Simulation summary

We ran PET-OMAD-S (machine-learned potential) on cubic GeO6PtSr2 (Fm-3m) and found that its VRH shear modulus G is 92.11 GPa, its Young's modulus (Voigt–Reuss–Hill average) is 232.2 GPa, its elastic tensor component C11 is 300.9 GPa, its elastic tensor component C12 is 91.94 GPa, its elastic tensor component C44 is 84.67 GPa and its isotropic Poisson ratio (VRH) is 0.261.